First-principles data

When MgHg3S2Se2 (R3m) is calculated with r²SCAN, the unit cell volume (hexagonal axes) is 519.5 Å³ and the number of atoms in the cell is 24. When FeWP (Pnma) is calculated with PBE, the cell volume is 145.8 Å³, the number of formula units Z is 4 and the volume per atom is 12.15 Å³. When GaNi₂LaSi (P4/nmm) is calculated with r²SCAN, the volume of the unit cell (10 atoms) is 166.7 Å³. We ran PET-OMAD-S (machine-learned potential) on wurtzite MgS (P63mc) and found that its unit cell volume is 90.15 Å³ and its number of formula units Z is 2. We ran r²SCAN on WBiSbO₆ (C2) and found that its conventional cell volume (Z = 4) is 508.7 Å³. When ferroelectric LiNbO3 (R3c) is calculated with revPBE0, the unit-cell volume (hexagonal axes, Z = 6) is 321.3 Å³. When ZnGa2SiS6 (P63/mcm) is calculated with r2SCAN+rVV10, the cell volume (Z = 2) is 383.2 Å³. We ran PBEsol on PNO (P3₂) and found that its unit-cell volume (Z = 3) is 101.5 Å³ and its volume per atom is 11.27 Å³.